{"formula": "NiWSi", "sg": "Pnma", "xc": "r2SCAN meta-GGA", "heat of formation [eV per atom]": -0.35}
{"formula": "SrZnAs0.733Sb0.267F", "sg": "P4/nmm", "case": "random alloy", "xc": "r2SCAN meta-GGA", "heat of formation [eV per atom]": -2.07}
{"formula": "CdCu2I2Br2", "sg": "P2", "xc": "r2SCAN+rVV10", "heat of formation [eV per atom]": -0.48}
{"formula": "InTi2", "sg": "Cmcm", "xc": "MS-PBEl", "heat of formation [eV per atom]": -0.20}
{"formula": "Sr2MgAl3", "sg": "Cm", "xc": "r2SCAN+SOC", "heat of formation [eV per atom]": -0.23}
{"formula": "La5O2NS4", "sg": "C2/m", "xc": "HSE06+D3", "heat of formation [eV per atom]": -2.79}
{"formula": "Au3Ba6SbAs2", "sg": "Immm", "xc": "PET-OMat-S (machine-learned potential)", "heat of formation [eV per atom]": -0.94}
{"formula": "HgMgTe2", "sg": "I-42d", "xc": "HSE06 hybrid DFT", "heat of formation [eV per atom]": -0.65}
{"formula": "C6H9ClN2O6S", "sg": "P2_1", "xc": "r2SCAN+rVV10", "heat of formation [eV per atom]": -0.29}
{"formula": "HfSc2N2", "sg": "R-3m", "xc": "MS0", "remark": "doubtful: it includes the strain energy of another functional's geometry", "heat of formation [eV per atom]": -1.56}
{"formula": "Tl2PbCuF6", "sg": "P-1", "xc": "r2SCAN+U", "heat of formation [eV per atom]": -2.08}
{"formula": "ZnCo", "sg": "P4/nmm", "xc": "r2SCAN meta-GGA", "heat of formation [eV per atom]": 0.00}
{"formula": "Hf4Sc2KB10O2", "sg": "P-6m2", "xc": "r2SCAN meta-GGA", "heat of formation [eV per atom]": -1.36}
{"formula": "ZnCu5P", "sg": "P4/mmm", "xc": "r2SCAN meta-GGA", "heat of formation [eV per atom]": -0.06}
{"formula": "RhCo4", "sg": "P-6m2", "xc": "PET-OMat-S (machine-learned potential)", "heat of formation [eV per atom]": 0.04}
{"formula": "CsTlSeO4", "sg": "I-4", "xc": "r2SCAN+rVV10", "heat of formation [eV per atom]": -1.17}